Computed values

| formula | space group | system | theory | remark | result |
|---|---|---|---|---|---|
| In2 Mg5 Sr1 | Immm, No. 71 | - | r2SCAN+D3(BJ) | - | ΔH<sub>f</sub> -0.22 eV/atom |
| Ir1 P2 | P2<sub>1</sub>/c, No. 14 | oxygen incorporated on the phosphorus sublattice (O<sub>P</sub>), Wyckoff position 4e at (0.34, 0.62, 0.13) | r2SCAN with HSE06 band edges | further charges may be stable | PL band width W(300 K) for hole capture by the 0 state 0.21 eV |
| Cs2 Sb2 Sn1 | C2/c, No. 15 | - | r2SCAN0 | - | calculated widest gap in the density of states around E<sub>F</sub> 2.049 eV; calculated E<sub>gap</sub> (HOMO-LUMO) 2.049 eV |
| VO2(B) | C2/m | - | r2SCAN+U | - | avg. Bader vol. (V) 7.1 Å³; avg. Bader vol. (O) 13.3 Å³ |
| K2 O13 Zr6 | C2/m, No. 12 | - | r2SCAN shifted to the HSE06 gap | - | n<sub>∞</sub> 1.87; electronic part of the relative permittivity (ε<sub>el</sub>) 3.51; optical constant n at 589 nm 1.90; Δn (long-wavelength limit) 0.078; birefringence Δn at 589 nm 0.084; ν<sub>d</sub> 40 |
| BaVOF4 | Pca21 | - | r2SCAN+U | - | E<sub>VBM</sub> − E<sub>VBM</sub>(opposite spin) 2.02 eV; E<sub>CBM</sub>(opposite spin) − E<sub>CBM</sub> 0.82 eV |
| Ba1 Cu1 S3 | P2<sub>1</sub>, No. 4 | - | r2SCAN+rVV10 | - | rms displacement of Ba along the a axis at 298 K 0.125 Å; b-axis RMS displacement of Ba at 298 K 0.117 Å; rms vibrational amplitude of barium in the c direction at 298 K 0.122 Å; rms displacement of Cu along the a axis at 298 K 0.124 Å; b-axis RMS displacement of Cu at 298 K 0.127 Å; rms vibrational amplitude of copper in the c direction at 298 K 0.125 Å |
| Ba2CuGa3Sn4 | P-4m2 | - | DFT (r2SCAN) | - | Ba-5d N(E<sub>F</sub>) per eV per Ba atom 0.24; Cu-3d N(E<sub>F</sub>) per eV per Cu atom 0.081; Ga-4s N(E<sub>F</sub>) per eV per Ga atom 0.091; Ga-4p N(E<sub>F</sub>) per eV per Ga atom 0.21; Sn-5s N(E<sub>F</sub>) per eV per Sn atom 0.063; Sn-5p N(E<sub>F</sub>) per eV per Sn atom 0.33 |
| Sr(111) on Li2O(111) (antifluorite structure) | - | - | r2SCAN+rVV10 with HSE06 band edges | - | n-type barrier height 3.49 eV |
| Ba1 Ni1 S3 Y1 | Cmcm, No. 63 | - | DFT (r2SCAN) | - | atomic volume 22.9 Å3/atom |
| Mg0.733Pt0.267S | Fm-3m | random alloy | hybrid DFT (HSE06) | The cell didn't keep the structure that is given, since its atoms lie 0.33 Å (rms) from their sites, so its values are those of a distorted form | calculated energy band gap 1.92 eV |
| Nb2 Ta1 Ti6 | Ibam, No. 72 | - | DFT (r2SCAN) | - | imaginary part of the dielectric constant due to interband transitions at 0.5 eV 77; imaginary part of the dielectric constant due to interband transitions at 0.75 eV 53; imaginary part of the dielectric constant due to interband transitions at 1 eV 45; imaginary part of the dielectric constant due to interband transitions at 1.25 eV 40; imaginary part of the dielectric constant due to interband transitions at 1.5 eV 35; imaginary part of the dielectric constant due to interband transitions at 2 eV 32 |
| Nb7 Ni6 | R-3m, No. 166 | at a pressure of 5 GPa | DFT (r2SCAN) | - | lattice parameter a 4.864 Å; lattice constant c 26.59 Å; crystallographic density D<sub>x</sub> 9.166 g/cm³; mean NN distance 2.535 Å; distance from nickel to the closest atom in its first coordination shell 2.388 Å; maximum first-shell Ni–neighbour separation r<sub>max</sub> 2.977 Å |
| Nb3InC | Cmcm | - | DFT (r2SCAN) | - | G 56.2 GPa; Young's modulus (Y) 151 GPa; Poisson's ratio 0.35; crystallographic density D<sub>x</sub> 8.23 g/cm³; bulk modulus 158 GPa; elastic anisotropy index Aᵁ 1.4 |
| xenotime YPO4 | I41/amd | Ho on Y's site, in the growth that favours it most | r2SCAN with HSE06 band edges | - | formation energy in the 0 charge state with the Fermi level at the valence band maximum 0.13 eV |
| spinel ZnGa<sub>2</sub>O<sub>4</sub> | Fd-3m, No. 227 | - | DFT (r2SCAN) | - | E<sub>ST</sub> (hole) 0.20 eV; separation between the STH level and the top of the valence band 0.94 eV |
| Co3 Mo2 Rh3 | Pm, No. 6 | - | DFT (r2SCAN) | - | shortest Mo–Co bond length 2.55 Å; minimum Co–Co interatomic distance 2.56 Å; shortest Mo–Rh bond length 2.56 Å; shortest Co–Rh bond length 2.58 Å |
| Bi1 Y2 | I4/mmm, No. 139 | - | r2SCAN+rVV10 | - | avg. Im ε<sub>inter</sub> for λ from 800 to 2500 nm 17 |
| MnRh6Al5 | Cmmm | - | DFT (r2SCAN) | - | μ_0M_s 0.34 T; spin polarization ratio at the Fermi level 14 % |
| Au1 Pd4 Te1 | Cmmm, No. 65 | - | DFT (r2SCAN) | - | principal component of the electric field gradient at the tellurium site -0.96 ×10²¹ V/m² |
| B2 Pb1 Se4 | Pmna, No. 53 | - | a calculation of effective masses (r2SCAN on HSE06's structure, without spin-orbit coupling) | - | conduction-band density of states effective mass 0.47 m_0; density of states effective mass of holes m<sub>dh</sub> 4.76 m_0; mean hole effective mass m<sub>h</sub>* 0.73 m_0; smallest splitting between the lowest and next conduction bands near the conduction band minimum 0.94 eV; effective electron mass m<sub>n</sub>* in the direction of lowest mass 0.25 m_0; heaviest principal electron mass 0.41 m_0 |
| Ba2 Ca1 S4 Sn1 | P2/m, No. 10 | - | r2SCAN+rVV10 | - | atomic volume 28.0 Å3/atom |
| K1 Mo2 O4 | P-1, No. 2 | temperature: 900, bands: hse06, carriers: electrons, doping: 19 | strained cells' levels (r2SCAN, without spin-orbit coupling) | - | electron deformation potential 1.7 eV |
| I1 La5 Sn3 | P6<sub>3</sub>/mcm, No. 193 | - | DFT (r2SCAN) | - | lightness in the CIE L*a*b* color space 73; redness (a*) -4; CIELAB b* (+ yellow, − blue) 3; CIELAB chroma 5 |
| Ag3 Bi1 F6 | P2<sub>1</sub>/c, No. 14 | - | hybrid DFT (HSE06) | - | calculated smallest valence-to-conduction band separation at the same k-point 4.22 eV; calculated E<sub>gap</sub> with SO coupling 3.73 eV; calculated smallest direct gap including spin–orbit coupling (SOC) 4.16 eV |
| ordered Cs<sub>1.5</sub>Rb<sub>0.5</sub>ZnSn | Pm, No. 6 | - | DFT (r2SCAN) | - | atomic volume 43.0 Å3/atom |
| Bi1 In3 S4 | Cc, No. 9 | - | r2SCAN+rVV10 and r2SCAN | - | stiffness matrix element C<sub>44</sub> 11.4 GPa; stiffness matrix element C<sub>55</sub> 17.8 GPa; stiffness matrix element C<sub>66</sub> 18.1 GPa; stiffness matrix element C<sub>15</sub> 0.8 GPa; stiffness matrix element C<sub>25</sub> -5.5 GPa; stiffness matrix element C<sub>35</sub> -8.2 GPa |
| Ag2 Sb1 Ti1 | P4/mmm, No. 123 | - | DFT (r2SCAN) | - | ΔH<sub>f</sub> -0.09 eV/atom |
| orthorhombic molybdenum diphosphide (010) on top of monoclinic arsenic telluride (100) | - | - | r2SCAN+rVV10 | - | minimum atom–atom distance between film and substrate 2.32 Å; interface dipole barrier 0.57 eV |
| Cs3Cu2MnCl9 | P-3m1 | - | r2SCAN+U+rVV10 | - | atomic volume 24.3 Å3/atom |
| Bi1 Pd2 Y1 | Pm-3m, No. 221 | - | DFT (PBEsol) | - | atomic volume 20.6 Å3/atom |
| Al2 Ge1 U1 | P4/mmm, No. 123 | (113) face | DFT (r2SCAN) | - | surface energy per unit area 1.27 J/m2 |